Q: What does DFT-r2SCAN give for TaZn7 in Fm-3m?
A: The distance between the nearest tantalum and zinc atoms is 2.75 Å and the shortest Zn–Zn distance is 2.75 Å.

Q: What does DFT-PBEsol give for a neutral La vacancy (V_La) (next to 1 Ir, 2 Pd and 3 Te) in La4IrPdTe2 in P2/m (periodic cell with 32 atoms)?
A: The DOS near EF (about ±0.4 eV) is 0.603 states/eV per atom.

Q: What does DFT-r2SCAN give for the (101) surface of SrRu2Zn2B in P4/mmm (ending in RuB over Zn and, on the other side, ending in Zn over SrRu)?
A: The surface energy γ̄ (mean of top and bottom surfaces) is 1.55 J/m² and the azimuthally averaged mean surface stress (tensile > 0) is 1.1 N/m.

Q: What does r2SCAN+U+rVV10 give for Ni(BF4)2 in C2/c?
A: The principal EFG component Vzz at the Ni site is 1.20 ×10²¹ V/m², the ηQ(Ni) is 0.43, the Ni quadrupolar coupling constant CQ (absolute value) is 4.69 MHz, the highest nuclear quadrupole resonance frequency of nickel is 2.42 MHz, the principal EFG component Vzz at the B site is -0.84 ×10²¹ V/m² and the ηQ(B) is 0.11.